Within r2SCAN, Bi2 La1 Y1 (R-3m, rhombohedral) is found to have a unit-cell volume (hexagonal axes) of 410.6 Å³, a number of atoms in the cell of 12 and a volume per atom of 34.22 Å³.